First-principles data

When ReAl in Pm-3m is calculated with r2SCAN, the unit cell volume (Z = 1) is 28.12 Å³ and the volume per atom is 14.06 Å³.
When ordered Hf0.5Zr0.5Ge0.5Si0.5O4 in I-4, No. 82 is calculated with RPBE, the unit cell volume is 254.2 Å³ and the number of atoms in the cell is 24.
We ran HSE06 on BaYAlO4 in I4mm, No. 107 and found that its cell volume V (Z = 2) is 184.8 Å³ and its volume per atom is 13.20 Å³.
We ran r2SCAN on MoReN in P3m1 and found that its unit cell volume is 69.78 Å³, its number of formula units Z is 2 and its volume per atom is 11.63 Å³.
When TaNbP2 in Pc is calculated with PET-OMAD-S (machine-learned potential), the unit cell volume (8 atoms) is 124.1 Å³ and the volume per atom is 15.51 Å³.
We ran TM on LaRuGeN in P4/nmm, No. 129 and found that its unit cell volume (Z = 2) is 137.3 Å³ and its volume per atom is 17.16 Å³.
When TiMo2 in I4/mmm, No. 139 is calculated with PET-MAD-S 1.6 (machine-learned potential), the unit cell volume (Z = 2) is 95.86 Å³.
When Cs2NaAlF6 in Fm-3m, No. 225 is calculated with CHGNet 0.3.0 (machine-learned potential), the unit cell volume (40 atoms) is 664.5 Å³.
We ran PET-OMat-S (machine-learned potential) on Au2PdIn in Pmmm, No. 47 and found that its unit cell volume (4 atoms) is 71.92 Å³.
When tetragonal ZrOS in P4/nmm is calculated with r2SCAN, the conventional cell volume is 82.56 Å³ and the number of formula units Z is 2.
We ran r2SCAN on La2Bi4O8BrCl in I4/mmm, No. 139 and found that its unit cell volume is 583.5 Å³ and its number of formula units Z is 2.
When Be3N2 in P63/mmc is calculated with optB88-vdW, the conventional cell volume (Z = 2) is 68.68 Å³ and the volume per atom is 6.868 Å³.
When Cd3W4Se8Br6 in P312 is calculated with r2SCAN+rVV10, the conventional cell volume is 522.7 Å³ and the number of atoms in the cell is 21.
When TaMo3 in P4/mmm, No. 123 is calculated with r2SCAN, the conventional cell volume is 64.60 Å³ and the number of atoms in the cell is 4.
We ran HSE12s on Ta2V3 in Fmmm, No. 69 and found that its unit cell volume is 303.7 Å³, its number of formula units Z is 4 and its volume per atom is 15.19 Å³.
We ran r2SCAN on Hf3TaFe7Be in P3m1, No. 156 and found that its unit-cell volume is 166.1 Å³, its number of formula units Z is 1 and its volume per atom is 13.84 Å³.